Q: What does r2SCAN meta-GGA give for ordered Rb₁.₅K₀.₅O in P4̄m2?
A: The unit-cell volume (6 atoms) is 148.4 Å³.